{"compound": "BaSi6N8", "space_group": "Imm2, #44", "system": "P_N center, 4c position, (x, y, z) = (0.22, 0, 0.54), growth chemical potentials minimizing the defect's E_form", "method": "r2SCAN with HSE06 band edges", "remark": "further charges may be stable", "formation energy with Fermi level in mid gap [eV]": 2.11}
{"compound": "matlockite-type SrClF", "system": "S_F center, at the chemical potential limit most favorable to the defect", "method": "r2SCAN with HSE06 band edges", "formation energy with Fermi level in mid gap [eV]": 2.58}
{"compound": "Mg2ZnP2", "space_group": "P3m1", "system": "P on Zn's site, in the growth that favours it most", "method": "r2SCAN with HSE06 band edges", "formation energy with Fermi level in mid gap [eV]": 2.39}
{"compound": "moissanite-6H (SiC)", "system": "Co_Si center, Wyckoff position 2b at (1/3, 2/3, 0.17), growth conditions that minimize the defect formation energy", "method": "r2SCAN with HSE06 band edges", "formation energy with Fermi level in mid gap [eV]": 3.77}
{"compound": "Sr3AlP3", "space_group": "Cmce, #64", "system": "C_P center, 8f position, fractional coordinates 0, 0.21, 0.4, synthesis conditions most favouring the defect", "method": "r2SCAN+rVV10 with HSE06 band edges", "formation energy with Fermi level in mid gap [eV]": 1.60}
{"compound": "CuAl3P2Se2", "space_group": "P-4m2, #115", "system": "V_Se center, at the chemical potential limit most favorable to the defect", "method": "r2SCAN with HSE06 band edges", "formation energy with Fermi level in mid gap [eV]": 2.38}
{"compound": "LiCuO", "space_group": "I4/mmm", "system": "Li on Cu's site, in the growth that favours it most", "method": "r2SCAN with HSE06 band edges", "formation energy with Fermi level in mid gap [eV]": 0.36}
{"compound": "CaTi2O5", "space_group": "Pbam", "system": "interstitial H, in the growth that favours it most", "method": "r2SCAN with HSE06 band edges", "formation energy with Fermi level in mid gap [eV]": 0.21}
{"compound": "BaCaMgAsP", "space_group": "Cmc21, #36", "system": "Al_Mg center, at the chemical potential limit most favorable to the defect", "method": "r2SCAN+rVV10 with HSE06 band edges", "remark": "further charges may be stable", "formation energy with Fermi level in mid gap [eV]": -0.17}
{"compound": "W3Te2Se4", "space_group": "P-6m2", "system": "Se vacancy, site 2g at 0 0 0.25, in the growth that favours it most", "method": "r2SCAN+rVV10 with HSE06 band edges", "remark": "further charges may be stable", "formation energy with Fermi level in mid gap [eV]": 2.66}
{"compound": "RhAs2", "space_group": "P21/c, #14", "system": "Si_As center, Wyck. 4e, frac. coords 0.16 0.13 0.82, defect's lowest-energy growth limit", "method": "r2SCAN with HSE06 band edges", "formation energy with Fermi level in mid gap [eV]": 0.57}
{"compound": "BaCaZnP2", "space_group": "Cmc21, #36", "system": "V_Ba center, at the chemical potential limit most favorable to the defect", "method": "r2SCAN+rVV10 with HSE06 band edges", "remark": "further charges may be stable", "formation energy with Fermi level in mid gap [eV]": 1.59}
{"compound": "YCuW2O8", "space_group": "P-1, #2", "system": "Mg_Cu center, at the chemical potential limit most favorable to the defect", "method": "r2SCAN with HSE06 band edges", "remark": "further charges may be stable", "formation energy with Fermi level in mid gap [eV]": 1.03}
{"compound": "Sr4As2O", "space_group": "I4/mmm, #139", "system": "Fe_Sr center, 4c position, (x, y, z) = (0, 0.5, 0), growth chemical potentials minimizing the defect's E_form", "method": "r2SCAN+rVV10 with HSE06 band edges", "formation energy with Fermi level in mid gap [eV]": 1.51}
{"compound": "W2SeS3", "space_group": "Pm", "system": "Eu on W's site, site 1a at 0 0 0, in the growth that favours it most", "method": "r2SCAN+rVV10 with HSE06 band edges", "formation energy with Fermi level in mid gap [eV]": 4.30}
{"compound": "Zn3BeSe4", "space_group": "P-43m, #215", "system": "Nd_Zn center, at the chemical potential limit most favorable to the defect", "method": "r2SCAN with HSE06 band edges", "remark": "further charges may be stable", "formation energy with Fermi level in mid gap [eV]": 1.98}
{"compound": "BaMg5As4", "space_group": "P-3m1, #164", "system": "Mg_i center, at the chemical potential limit most favorable to the defect", "method": "r2SCAN with HSE06 band edges", "remark": "further charges may be stable", "formation energy with Fermi level in mid gap [eV]": 0.53}
{"compound": "MgScGaO4", "space_group": "Imma", "system": "Ga vacancy, in the growth that favours it most", "method": "r2SCAN with HSE06 band edges", "formation energy with Fermi level in mid gap [eV]": 4.49}
{"compound": "stephanite (Ag5SbS4)", "system": "H_i center, at the chemical potential limit most favorable to the defect", "method": "r2SCAN with HSE06 band edges", "formation energy with Fermi level in mid gap [eV]": 0.97}
{"compound": "TlAlGeS3", "space_group": "P21/m, #11", "system": "V_Ge center, at the chemical potential limit most favorable to the defect", "method": "r2SCAN with HSE06 band edges", "formation energy with Fermi level in mid gap [eV]": -0.26}
{"compound": "La2Pd2O5", "space_group": "P42/m", "system": "Hf on La's site, in the growth that favours it most", "method": "r2SCAN with HSE06 band edges", "remark": "further charges may be stable", "formation energy with Fermi level in mid gap [eV]": 1.89}
{"compound": "Ag25Bi3O18", "space_group": "P-3, #147", "system": "V_Ag center, 1a position, fractional coordinates 0, 0, 0, equilibrated with the crystal's decomposition phases", "method": "r2SCAN with HSE06 band edges", "remark": "further charges may be stable", "formation energy with Fermi level in mid gap [eV]": 0.69}
{"compound": "anatase TiO2", "space_group": "I41/amd, #141", "system": "Zr_Ti center, at the chemical potential limit most favorable to the defect", "method": "r2SCAN with HSE06 band edges", "remark": "further charges may be stable", "formation energy with Fermi level in mid gap [eV]": 0.46}
{"compound": "GaAlN2", "space_group": "Pmc21", "system": "N on Al's site, in the growth that favours it most", "method": "r2SCAN with HSE06 band edges", "formation energy with Fermi level in mid gap [eV]": 9.01}
{"compound": "Y4C7", "space_group": "P21/c, #14", "system": "B_C center, 2a site (0, 0, 0), most favorable growth conditions for the defect", "method": "r2SCAN with HSE06 band edges", "formation energy with Fermi level in mid gap [eV]": 1.10}
{"compound": "spinel CdSc2Se4", "system": "V_Cd center, at the chemical potential limit most favorable to the defect", "method": "r2SCAN+rVV10 with HSE06 band edges", "remark": "further charges may be stable", "formation energy with Fermi level in mid gap [eV]": 1.04}
{"compound": "tetragonal LaVO4", "space_group": "I41/amd", "system": "N on O's site, in the growth that favours it most", "method": "r2SCAN with HSE06 band edges", "formation energy with Fermi level in mid gap [eV]": 2.87}
{"compound": "luzonite Cu3AsS4", "system": "Si_As center, at the chemical potential limit most favorable to the defect", "method": "r2SCAN with HSE06 band edges", "remark": "further charges may be stable", "formation energy with Fermi level in mid gap [eV]": -0.06}
{"compound": "Sr3ZnPdO6", "space_group": "R-3c", "system": "interstitial O, in the growth that favours it most", "method": "r2SCAN with HSE06 band edges", "formation energy with Fermi level in mid gap [eV]": 2.16}
{"compound": "AgZnAsO4", "space_group": "I-4, #82", "system": "F_O center, in equilibrium with the host's decomposition products", "method": "r2SCAN with HSE06 band edges", "formation energy with Fermi level in mid gap [eV]": 1.21}
{"compound": "rock-salt PbTe", "space_group": "Fm-3m, #225", "system": "Li_Pb center, at the chemical potential limit most favorable to the defect", "method": "r2SCAN+rVV10 with HSE06 band edges", "formation energy with Fermi level in mid gap [eV]": -0.05}
{"compound": "MgZnSe2", "space_group": "Pmn21, #31", "system": "V_Mg center, at the chemical potential limit most favorable to the defect", "method": "r2SCAN+rVV10 with HSE06 band edges", "formation energy with Fermi level in mid gap [eV]": 1.54}